{"compound": "Cu2 Ge1 Hg1 S3 Te1", "space_group": "Cm", "method": "PET-MAD-S 1.6 (machine-learned potential)", "conventional cell volume [Å³]": 350.8, "number of formula units Z": 2}
{"compound": "Cu4 Ge2 Ti3", "space_group": "P-62m", "method": "HSE12s", "conventional cell volume (9 atoms) [Å³]": 127.1}
{"compound": "Ir2NiSi6", "space_group": "I4/mmm", "method": "DFT (PBEsol)", "conventional cell volume (Z = 2) [Å³]": 260.7, "volume per atom [Å³]": 14.48}
{"compound": "Br2 H5 N1", "space_group": "Imm2", "method": "rVV10", "conventional cell volume [Å³]": 253.1, "number of atoms in the cell": 16, "volume per atom [Å³]": 15.82}
{"compound": "N2 Sr2 Zn1", "space_group": "C2/m", "method": "r2SCAN+D3(BJ)", "conventional cell volume [Å³]": 373.5, "number of formula units Z": 4}
{"compound": "C2 Cl4 N3 P1", "space_group": "Cmcm", "method": "HSE06+D3", "conventional cell volume (40 atoms) [Å³]": 822.3, "volume per atom [Å³]": 20.56}
{"compound": "As1 Cd1 Na1", "space_group": "P4/nmm", "method": "r2SCAN+rVV10", "conventional cell volume (6 atoms) [Å³]": 139.1}
{"compound": "Pd", "space_group": "Fm-3m", "method": "DFT (PBEsol)", "conventional cell volume (4 atoms) [Å³]": 58.15}
{"compound": "Cd1 Li2 Mg1 P2", "space_group": "P-4m2", "method": "r2SCAN meta-GGA", "conventional cell volume [Å³]": 110.1, "number of formula units Z": 1, "volume per atom [Å³]": 18.35}
{"compound": "ScSnTe", "space_group": "P4/nmm", "method": "DFT-LDA", "conventional cell volume (6 atoms) [Å³]": 140.3}
{"compound": "B2 Ga1 Sb3", "space_group": "P3m1", "method": "MACE-MPA-0 (machine-learned potential)", "conventional cell volume (6 atoms) [Å³]": 129.2, "volume per atom [Å³]": 21.54}
{"compound": "Pd7 Y1", "space_group": "Fm-3m", "method": "HSE06 hybrid DFT", "conventional cell volume (32 atoms) [Å³]": 512.3}
{"compound": "Pt1 Se6 Sn1 Zr1", "space_group": "Cm", "method": "rVV10", "conventional cell volume (Z = 2) [Å³]": 449.3, "volume per atom [Å³]": 24.96}
{"compound": "In2 S1 Te2", "space_group": "Imm2", "method": "HSE06 hybrid DFT", "conventional cell volume (Z = 2) [Å³]": 345.4, "volume per atom [Å³]": 34.54}
{"compound": "Al3 Ti1", "space_group": "I4/mmm", "method": "r2SCAN meta-GGA", "conventional cell volume [Å³]": 497.9, "number of atoms in the cell": 32, "volume per atom [Å³]": 15.56}
{"compound": "Al1 Ga1 Se2 Te1", "space_group": "R3m", "method": "PBE+D3(BJ)", "conventional cell volume (hexagonal axes) [Å³]": 343.8, "number of atoms in the cell": 15}
{"compound": "Cd1 Mg1 Sb2 Sr2 Te1", "space_group": "R3m", "method": "r2SCAN+rVV10", "conventional cell volume (hexagonal axes) [Å³]": 673.0, "number of formula units Z": 3, "volume per atom [Å³]": 32.05}
{"compound": "Cs3Y4Cu6O4I13", "space_group": "Pmma", "method": "DFT (PBEsol)", "conventional cell volume (Z = 2) [Å³]": 1792}
{"compound": "Ca1 Ga2 Pd1 Si1", "space_group": "I4mm", "method": "r2SCAN meta-GGA", "conventional cell volume [Å³]": 185.6, "number of formula units Z": 2, "volume per atom [Å³]": 18.56}
{"compound": "Ba1 Br2 Cl2 In2", "space_group": "C2/m", "method": "r2SCAN+rVV10", "conventional cell volume [Å³]": 503.2, "number of atoms in the cell": 14, "volume per atom [Å³]": 35.95}
{"compound": "As2 Cu1 Ni1 Sr1", "space_group": "I-4m2", "method": "DFT (PBEsol)", "conventional cell volume (10 atoms) [Å³]": 175.7}
{"compound": "S1 Se1 Te2 Zn4", "space_group": "I-42m", "method": "HSE06 hybrid DFT", "conventional cell volume [Å³]": 401.8, "number of formula units Z": 2}
{"compound": "As5 Ga1 In4", "space_group": "Imm2", "method": "PET-OMat-S (machine-learned potential)", "conventional cell volume (20 atoms) [Å³]": 568.5}
{"compound": "Ba9 Cr8 O30 Si4", "space_group": "R32", "method": "r2SCAN+U", "conventional cell volume (hexagonal axes) [Å³]": 2381, "number of formula units Z": 3}